We ran r2SCAN on Ba₈PdAg₂Au [No. 10] and found that its worst-axis resistivity scaling figure of merit ρ0 × λ is 60.4 ×10⁻¹⁶ Ω m².
We ran r2SCAN on W₈Ru [No. 139] and found that its worst-axis resistivity scaling figure of merit ρ0 × λ is 9.82 ×10⁻¹⁶ Ω m².
When ScMgCo₄B₄ [No. 123] is calculated with r2SCAN, the worst-axis resistivity scaling figure of merit ρ0 × λ is 14.0 ×10⁻¹⁶ Ω m².
When Sc2ZnAl9 [P4/mmm] is calculated with r2SCAN, the worst-axis resistivity scaling figure of merit ρ0 × λ is 21.0 ×10⁻¹⁶ Ω m².
When Pd₃Au₂Ge [No. 65] is calculated with r2SCAN, the worst-axis resistivity scaling figure of merit ρ0 × λ is 15.9 ×10⁻¹⁶ Ω m².
We ran r2SCAN on Ca₂MgRh₄P₃ [No. 115] and found that its worst-axis resistivity scaling figure of merit ρ0 × λ is 22.9 ×10⁻¹⁶ Ω m².
When Ba5Pd2Au5 [C2/m] is calculated with r2SCAN, the worst-axis resistivity scaling figure of merit ρ0 × λ is 41.5 ×10⁻¹⁶ Ω m².
When Y₃Cu₄Zn₄ [No. 71] is calculated with r2SCAN, the worst-axis resistivity scaling figure of merit ρ0 × λ is 17.0 ×10⁻¹⁶ Ω m².
When Ti₃NbC [No. 12] is calculated with r2SCAN, the worst-axis resistivity scaling figure of merit ρ0 × λ is 19.4 ×10⁻¹⁶ Ω m².
When TiMnGe [No. 62] is calculated with r2SCAN, the worst-axis resistivity scaling figure of merit ρ0 × λ is 146 ×10⁻¹⁶ Ω m².
We ran r2SCAN on Sc₃NiRu₂In₃ [No. 189] and found that its worst-axis resistivity scaling figure of merit ρ0 × λ is 18.7 ×10⁻¹⁶ Ω m².
When Sc₃RuPd₂Ga₃ [No. 189] is calculated with r2SCAN, the worst-axis resistivity scaling figure of merit ρ0 × λ is 25.5 ×10⁻¹⁶ Ω m².
When FePt₈Cu₂ [No. 12] is calculated with r2SCAN, the worst-axis resistivity scaling figure of merit ρ0 × λ is 21.5 ×10⁻¹⁶ Ω m².
We ran r2SCAN on YAg₆Ga₂ [No. 123] and found that its worst-axis resistivity scaling figure of merit ρ0 × λ is 12.9 ×10⁻¹⁶ Ω m².
When Hf₂SnP [No. 160] is calculated with r2SCAN, the worst-axis resistivity scaling figure of merit ρ0 × λ is 30.6 ×10⁻¹⁶ Ω m².
We ran r2SCAN on Mg₃NiPd₂ [No. 164] and found that its worst-axis resistivity scaling figure of merit ρ0 × λ is 9.68 ×10⁻¹⁶ Ω m² and its degree of transport spin polarisation is 32 %.
We ran r2SCAN on Sc₃CuAg₂ [No. 123] and found that its worst-axis resistivity scaling figure of merit ρ0 × λ is 11.5 ×10⁻¹⁶ Ω m².
When La₂Ni₄PdAs₃ [No. 115] is calculated with r2SCAN, the worst-axis resistivity scaling figure of merit ρ0 × λ is 47.5 ×10⁻¹⁶ Ω m².
We ran r2SCAN on Ca2IrPtAl4 [Amm2] and found that its worst-axis resistivity scaling figure of merit ρ0 × λ is 26.2 ×10⁻¹⁶ Ω m².
We ran r2SCAN on Zr₂RuZn₃ [No. 166] and found that its worst-axis resistivity scaling figure of merit ρ0 × λ is 13.9 ×10⁻¹⁶ Ω m² and its degree of transport spin polarisation is -7 %.
We ran r2SCAN on MoPd6Pt2 [C2/m] and found that its worst-axis resistivity scaling figure of merit ρ0 × λ is 17.8 ×10⁻¹⁶ Ω m².
When Ir₂FeSi [No. 123] is calculated with r2SCAN, the worst-axis resistivity scaling figure of merit ρ0 × λ is 83.8 ×10⁻¹⁶ Ω m².
When Sc₇Au₂Se₂ [No. 44] is calculated with r2SCAN, the worst-axis resistivity scaling figure of merit ρ0 × λ is 98.4 ×10⁻¹⁶ Ω m² and the degree of transport spin polarisation is 16 %.
When SrCu4Au8 [I4/mmm] is calculated with r2SCAN, the worst-axis resistivity scaling figure of merit ρ0 × λ is 20.4 ×10⁻¹⁶ Ω m².